Within r²SCAN+rVV10, Tl3Ca2TaS6 (C2/m) is found to have a unit cell volume (24 atoms) of 584.2 Å³ and a volume per atom of 24.34 Å³. Within DFT-r2SCAN, half-Heusler HfIrAs (F-43m, cubic) is found to have a unit cell volume (12 atoms) of 226.0 Å³. C3 Ge4 Sn5 (P3m1, trigonal) was studied in SCAN+rVV10, where its unit cell volume equals 237.1 Å³, its number of atoms in the cell equals 12 and its volume per atom equals 19.76 Å³. tetragonal BTO (P4mm, tetragonal) was studied in DFT-PBEsol (remark: doubtful), where its unit cell volume (5 atoms) equals 64.06 Å³ and its volume per atom equals 12.81 Å³. Within DFT-PBEsol, HfZr3Au8 (Immm) is found to have a unit cell volume of 436.4 Å³ and a number of formula units Z of 2. N2 Ta1 W1 (Imm2, orthorhombic) was studied in PET-MAD-S 1.6 (machine-learned potential), where its unit cell volume (8 atoms) equals 83.51 Å³. H3 Na1 Ni1 (Pm-3m, cubic) was studied in DFT-PBE, where its unit cell volume equals 39.40 Å³ and its number of atoms in the cell equals 5. Within r²SCAN+U, Ac1 Cr1 Ge1 O6 (P-31c, trigonal) is found to have a unit cell volume of 230.6 Å³ and a number of atoms in the cell of 18.